| compound | space group | functional | result |
|---|---|---|---|
| Mn4NiAuN2 | P-6m2 | r²SCAN | plasma frequency 3.03 eV; rms Fermi velocity 3.48 ×10⁵ m/s; resistivity times mean free path 20.7 ×10⁻¹⁶ Ω m²; lowest plasma frequency 1.88 eV; highest plasma frequency 3.46 eV; resistivity times mean free path along best axis 16.4 ×10⁻¹⁶ Ω m² |
| Ce3Al | Pm-3m | r²SCAN | plasma frequency 2.81 eV; rms Fermi velocity 2.23 ×10⁵ m/s; resistivity times mean free path 18.3 ×10⁻¹⁶ Ω m²; spin polarisation of current -57 % |
| Pt<sub>2</sub>Si<sub>2</sub>Sm | P4/nmm, #129 | r²SCAN | plasma frequency 4.85 eV; rms Fermi velocity 5.80 ×10⁵ m/s; resistivity times mean free path 12.8 ×10⁻¹⁶ Ω m²; lowest plasma frequency 3.36 eV; highest plasma frequency 5.44 eV; resistivity times mean free path along best axis 10.4 ×10⁻¹⁶ Ω m² |
| PdSTe | C2/m, #12 | r²SCAN | plasma frequency 4.53 eV; rms Fermi velocity 7.32 ×10⁵ m/s; resistivity times mean free path 19.7 ×10⁻¹⁶ Ω m²; lowest plasma frequency 1.49 eV; highest plasma frequency 7.44 eV; resistivity times mean free path along best axis 8.05 ×10⁻¹⁶ Ω m² |
| Ga<sub>7</sub>Sn | Fm-3m, #225 | r²SCAN | plasma frequency 10.90 eV; rms Fermi velocity 14.6 ×10⁵ m/s; resistivity times mean free path 6.47 ×10⁻¹⁶ Ω m² |
| HfIrMoTa | F-43m, #216 | r²SCAN | plasma frequency 3.15 eV; rms Fermi velocity 5.75 ×10⁵ m/s; resistivity times mean free path 30.3 ×10⁻¹⁶ Ω m² |
| NdPdSn | P-62m, #189 | r²SCAN | plasma frequency 2.51 eV; rms Fermi velocity 4.14 ×10⁵ m/s; resistivity times mean free path 33.0 ×10⁻¹⁶ Ω m²; lowest plasma frequency 2.17 eV; highest plasma frequency 3.09 eV; resistivity times mean free path along best axis 21.3 ×10⁻¹⁶ Ω m² |
| Al<sub>9</sub>Mg<sub>2</sub>Sr | R-3m, #166 | r²SCAN | plasma frequency 6.00 eV; rms Fermi velocity 7.86 ×10⁵ m/s; resistivity times mean free path 11.5 ×10⁻¹⁶ Ω m²; lowest plasma frequency 5.78 eV; highest plasma frequency 6.42 eV; resistivity times mean free path along best axis 10.2 ×10⁻¹⁶ Ω m² |